Calculated properties

an I4̄2m Ag₂ZnSnS₄(001)/R3̄ YI₃(0001) heterostructure was studied in r2SCAN+rVV10 with HSE06 band edges, where its valence offset (film less substrate) equals 1.75 eV and its conduction offset (film less substrate) equals -0.307 eV.

C12H16AgBF4N4O2 (P-4) was studied in r2SCAN+rVV10, where its highest phonon frequency equals 3101 cm-1, its mean phonon frequency equals 1056 cm-1, its Debye temperature of the mean phonon frequency equals 2026 K, its widest phonon gap equals 818 cm-1, its zero point energy equals 196.4 meV/atom and its isochoric specific heat at 298 K equals 0.968 J/(g K).

Within r2SCAN+rVV10, Rb₆Au₂OCl₂ (C2/m, #12) is found to have a mean Bader basin volume (Rb) of 29.0 Å³, a mean Bader basin volume (Au) of 51.7 Å³, a mean Bader basin volume (O) of 22.2 Å³ and a mean Bader basin volume (Cl) of 38.3 Å³.

Within r2SCAN+D3(BJ)-ATM, a V_H⁰ center (6-fold site) in La₂PoH₄ (R3̄m, #166) (49-atom simulation cell) is found to have a net spin moment of the cell of 1 μB and a largest spin moment on one atom of 0.057 μB.